We ran DFT (r2SCAN) on BaSrTi<sub>2</sub>O<sub>6</sub> [No. 225] and found that its conventional cell volume is 495.8 Å³ and its number of atoms in the cell is 40.
When Pb<sub>2</sub>TeBr<sub>2</sub> [No. 166] is calculated with rVV10, the conventional cell volume (hexagonal axes, 15 atoms) is 534.0 Å³.